DFT results

With r²SCAN+rVV10, we obtain for Fm-3m Pt(100) on P21/c ZnAs2(100) (remark: this method failed a lab check: work of separation) a work of separation of 2.75 J/m².
Calculations on tetragonal Nb3Te2 (No. 139) (+2% equibiaxial strain in (001)) with r²SCAN+D3(BJ) (remark: doubtful) yield an energy relative to the unstrained cell of 14.76 meV/atom.
Calculations on Cd6MgSe3Te4 (R3m) with DFT (PBEsol) (remark: doubtful: the gap is so narrow that the bands may be inverted) yield a hole mass (harmonic mean over directions) of 0.149 m_e.
Calculations on tetragonal HfNiPt6 (No. 123) with r2SCAN meta-GGA yield a sizes of spin moments (with spin-orbit coupling, Ni) of 1.09 μB.
Calculations on monoclinic GePdTe3 (No. 12) with r²SCAN+rVV10 yield a formation energy of -0.16 eV per atom.
With r2SCAN meta-GGA, we obtain for CuAgAu (C2/m) a states at the Fermi level of 0.25 per eV per atom.
With r2SCAN meta-GGA, we obtain for tetragonal NbPt14Rh (No. 123) a plasma frequency of 4.97 eV, a rms Fermi velocity of 3.35 ×10⁵ m/s, a resistivity times mean free path of 7.39 ×10⁻¹⁶ Ω m², a lowest plasma frequency of 4.42 eV, a highest plasma frequency of 5.22 eV and a resistivity times mean free path along best axis of 6.91 ×10⁻¹⁶ Ω m².
Calculations on the YB2(10-11) [P6/mmm]/InTaO4(010) [P2/c] contact with r²SCAN+rVV10 with HSE06 band edges (remark: this method failed a lab check: a barrier's change between two metals on one substrate) yield an electron barrier of 1.11 eV and a hole barrier of 4.25 eV.